First-principles data

monoclinic TlCaPS₄ [P2₁/m] by r2SCAN+SOC => energy separation of the spin-split valence bands 0.00 meV, k-linear spin-splitting coefficient of the valence band 0.00 eV Å, conduction band spin-splitting energy 0.00 meV, k-linear conduction-band spin-splitting coefficient 0.00 eV Å
Th(HSO4)2(SO4) [P-1] by r2SCAN+SOC => energy separation of the spin-split valence bands 0.00 meV, k-linear spin-splitting coefficient of the valence band 0.00 eV Å, conduction band spin-splitting energy 0.00 meV, k-linear conduction-band spin-splitting coefficient 0.00 eV Å
monoclinic C₆H₆AsBrO₃ [P2₁/c] by r2SCAN+SOC => energy separation of the spin-split valence bands 0.00 meV, k-linear spin-splitting coefficient of the valence band 0.00 eV Å, conduction band spin-splitting energy 0.00 meV, k-linear conduction-band spin-splitting coefficient 0.00 eV Å
triclinic C₂₂H₂₄Cd₂N₁₀O₁₂S₂ [P-1] by r2SCAN+SOC => energy separation of the spin-split valence bands 0.00 meV, k-linear spin-splitting coefficient of the valence band 0.00 eV Å, conduction band spin-splitting energy 0.00 meV, k-linear conduction-band spin-splitting coefficient 0.00 eV Å
C13H8BrClFNO [P-1] by r2SCAN+SOC => energy separation of the spin-split valence bands 0.00 meV, k-linear spin-splitting coefficient of the valence band 0.00 eV Å, conduction band spin-splitting energy 0.00 meV, k-linear conduction-band spin-splitting coefficient 0.00 eV Å
triclinic TaO₂(OH) [P1] by r2SCAN+SOC => energy separation of the spin-split valence bands 0.00 meV, CB split-off energy 0.43 eV, conduction band spin-splitting energy 10 meV, k-linear conduction-band spin-splitting coefficient 0.17 eV Å
orthorhombic Mg₂SbO₂(AsO₄) [Cmcm] by r2SCAN+SOC => energy separation of the spin-split valence bands 0.00 meV, k-linear spin-splitting coefficient of the valence band 0.00 eV Å, conduction band spin-splitting energy 0.00 meV, k-linear conduction-band spin-splitting coefficient 0.00 eV Å
RbLuZnS3 [Cmcm] by r2SCAN+SOC => energy separation of the spin-split valence bands 0.00 meV, k-linear spin-splitting coefficient of the valence band 0.00 eV Å, conduction band spin-splitting energy 0.00 meV, k-linear conduction-band spin-splitting coefficient 0.00 eV Å
monoclinic C₈H₅F [P2₁] by r2SCAN+SOC => energy separation of the spin-split valence bands 0.00 meV, conduction band spin-splitting energy 0.00 meV
C34H32N4O8Zn2 [P-1] by r2SCAN+SOC => energy separation of the spin-split valence bands 0.00 meV, k-linear spin-splitting coefficient of the valence band 0.00 eV Å, conduction band spin-splitting energy 0.00 meV, k-linear conduction-band spin-splitting coefficient 0.00 eV Å
monoclinic Cu₂ZrTeSe₂ [C2/m] by r2SCAN+SOC => energy separation of the spin-split valence bands 0.00 meV, k-linear spin-splitting coefficient of the valence band 0.00 eV Å, conduction band spin-splitting energy 0.00 meV, k-linear conduction-band spin-splitting coefficient 0.00 eV Å
orthorhombic BaCu₂Te₂ [Fddd] by r2SCAN+SOC => energy separation of the spin-split valence bands 0.00 meV, k-linear spin-splitting coefficient of the valence band 0.00 eV Å, conduction band spin-splitting energy 0.00 meV, k-linear conduction-band spin-splitting coefficient 0.00 eV Å
tetragonal Ca₂AlNbO₆ [I4/m] by r2SCAN+SOC => energy separation of the spin-split valence bands 0.00 meV, k-linear spin-splitting coefficient of the valence band 0.00 eV Å, conduction band spin-splitting energy 0.00 meV, k-linear conduction-band spin-splitting coefficient 0.00 eV Å
CsK2AgO2 [I4/mmm] by r2SCAN+SOC => energy separation of the spin-split valence bands 0.00 meV, k-linear spin-splitting coefficient of the valence band 0.00 eV Å, conduction band spin-splitting energy 0.00 meV, k-linear conduction-band spin-splitting coefficient 0.00 eV Å
C4H8Cl2GeO2 [C2/c] by r2SCAN+SOC => energy separation of the spin-split valence bands 0.00 meV, k-linear spin-splitting coefficient of the valence band 0.00 eV Å, conduction band spin-splitting energy 0.00 meV, k-linear conduction-band spin-splitting coefficient 0.00 eV Å
GeO [Pca21] by r2SCAN+SOC => energy separation of the spin-split valence bands 0.00 meV, conduction band spin-splitting energy 2 meV
KDA (potassium dihydrogen arsenate) [I-42d] by r2SCAN+SOC => energy separation of the spin-split valence bands 12 meV, conduction band spin-splitting energy 0.00 meV
MgCdS2 [P1] by r2SCAN+SOC => energy separation of the spin-split valence bands 15 meV, k-linear spin-splitting coefficient of the valence band 0.15 eV Å, conduction band spin-splitting energy 0.00 meV
C11H13N3O8 [P-1] by r2SCAN+SOC => energy separation of the spin-split valence bands 0.00 meV, k-linear spin-splitting coefficient of the valence band 0.00 eV Å, conduction band spin-splitting energy 0.00 meV, k-linear conduction-band spin-splitting coefficient 0.00 eV Å
Rb2Cr4O13 [P21/c] by r2SCAN+SOC => energy separation of the spin-split valence bands 0.00 meV, k-linear spin-splitting coefficient of the valence band 0.00 eV Å, conduction band spin-splitting energy 0.00 meV, k-linear conduction-band spin-splitting coefficient 0.00 eV Å
trigonal Zr(SeO₃)₂ (zirconium selenite) [P-3m1] by r2SCAN+SOC => energy separation of the spin-split valence bands 0.00 meV, k-linear spin-splitting coefficient of the valence band 0.00 eV Å, conduction band spin-splitting energy 0.00 meV, k-linear conduction-band spin-splitting coefficient 0.00 eV Å
Rb2CeBr4F2 [C2/m] by r2SCAN+SOC => energy separation of the spin-split valence bands 0.00 meV, k-linear spin-splitting coefficient of the valence band 0.00 eV Å, conduction band spin-splitting energy 0.00 meV, k-linear conduction-band spin-splitting coefficient 0.00 eV Å
triclinic C₁₄H₄₀Si₆ [P-1] by r2SCAN+SOC => energy separation of the spin-split valence bands 0.00 meV, k-linear spin-splitting coefficient of the valence band 0.00 eV Å, conduction band spin-splitting energy 0.00 meV, k-linear conduction-band spin-splitting coefficient 0.00 eV Å
monoclinic C₁₉H₁₉NO [Cc] by r2SCAN+SOC => energy separation of the spin-split valence bands 0.00 meV, conduction band spin-splitting energy 0.00 meV
trigonal Nb₃TeBr₄Cl₃ [P3m1] by r2SCAN+SOC => energy separation of the spin-split valence bands 6 meV, k-linear spin-splitting coefficient of the valence band 0.05 eV Å, conduction band spin-splitting energy 0.00 meV
BaPbSiS4 [P21/m] by r2SCAN+SOC => energy separation of the spin-split valence bands 0.00 meV, k-linear spin-splitting coefficient of the valence band 0.00 eV Å, conduction band spin-splitting energy 0.00 meV, k-linear conduction-band spin-splitting coefficient 0.00 eV Å
Li2CN2 [I4/mmm] by r2SCAN+SOC => energy separation of the spin-split valence bands 0.00 meV, k-linear spin-splitting coefficient of the valence band 0.00 eV Å, conduction band spin-splitting energy 0.00 meV, k-linear conduction-band spin-splitting coefficient 0.00 eV Å
monoclinic CuSnSbSe₃ [P2₁/m] by r2SCAN+SOC => energy separation of the spin-split valence bands 0.00 meV, k-linear spin-splitting coefficient of the valence band 0.00 eV Å, conduction band spin-splitting energy 0.00 meV, k-linear conduction-band spin-splitting coefficient 0.00 eV Å
cubic TaIrSi [F-43m] by r2SCAN+SOC => energy separation of the spin-split valence bands 39 meV, k-linear spin-splitting coefficient of the valence band 0.39 eV Å, conduction band spin-splitting energy 0.00 meV
cubic IrSbTe [P2₁3] by r2SCAN+SOC => energy separation of the spin-split valence bands 49 meV, conduction band spin-splitting energy 1 meV, k-linear conduction-band spin-splitting coefficient 0.05 eV Å
Ra2AsI [R-3m] by r2SCAN+SOC => energy separation of the spin-split valence bands 0.00 meV, k-linear spin-splitting coefficient of the valence band 0.00 eV Å, conduction band spin-splitting energy 0.00 meV, k-linear conduction-band spin-splitting coefficient 0.00 eV Å
monoclinic C₁₉H₁₃N [C2/c] by r2SCAN+SOC => energy separation of the spin-split valence bands 0.00 meV, k-linear spin-splitting coefficient of the valence band 0.00 eV Å, conduction band spin-splitting energy 0.00 meV, k-linear conduction-band spin-splitting coefficient 0.00 eV Å